Compound; Space group; System; Functional; Remark; Result
bcc Na; -; -2.25% (111) biaxial strain; DFT-HSE06; doubtful: differences from other cells or methods may come from unequal k-meshes, smearings or other settings; mean in-plane stress, positive in tension -0.462 GPa
FeMn₃S₄; P4̄3m, No. 215; -; DFT-r2SCAN; -; "other spins edge below the valence band top 0.77 eV; other spins edge above the conduction band bottom 0.83 eV"
In₂Ra₃O₆; I4/mmm, No. 139; -; DFT-r2SCAN; -; volume 18.4 Å³ per atom
Zn₂TeSe; P3m1, No. 156; -; r²SCAN and r²SCAN+rVV10; signs depend on the cell's orientation; "Pockels coefficient (r33) 3.41 pm/V; Pockels coefficient (r13) -1.19 pm/V; Pockels coefficient (r51) -1.07 pm/V; Pockels coefficient (r22) 0.80 pm/V"
SnRhY₂; P2₁/m, No. 11; -; DFT-r2SCAN; -; "shear modulus 31.7 GPa; Young's modulus 83.5 GPa; Poisson ratio 0.32; density 6.66 g/cm³; hydrostatic bulk modulus 75.5 GPa; universal anisotropy index 0.78"
Y2FeZn; P4/mmm; -; DFT-r2SCAN; -; "unscreened plasma energy of free electrons 4.03 eV; least unscreened plasma energy over polarisations 3.86 eV; lowest plasmon 12.52 eV; sunlight absorbed by an opaque piece 46 %; daylight through a 10 nm film 40 %; width of hyperbolic range 0.00 eV"
Sr4Cu2O7; P21/c; -; GLLB-SC; -; calculated excess of the least direct gap over the band gap in GLLB-SC 0.13 eV
Ge₂Se₃; R3̄m, No. 166; at T = 600 K; r²SCAN+rVV10; -; "frequency below which heat is carried (50%) 52 cm-1; frequency below which heat is carried (90%) 113 cm-1"
Nd4O5Se; P-3m1; (0001) surface; r²SCAN+rVV10; -; surface energy 1.18 J/m²
Cu₂HgSiSe₄(110)/ZnO(101̄0) stack; -; -; r²SCAN+rVV10 with HSE06 band edges; -; "valence offset (film less substrate) 1.88 eV; conduction offset (film less substrate) 0.397 eV"
BiCs₃; Fm3̄m, No. 225; -; r²SCAN+rVV10; -; "shear modulus 5 GPa; Young's modulus 14 GPa"
Si₃As₄; P2₁/m, No. 11; -; DFT-r2SCAN; -; "density 2.68 g/cm³; energy above competing phases 45 meV/atom; cohesive energy 3.72 eV/atom"